Calculated properties

TlMnInBr6 (P-31c) by r2SCAN+U+rVV10 -> energy of formation -1.06 eV per atom
HfZrAg (I4mm) by N12 -> bulk modulus 112 GPa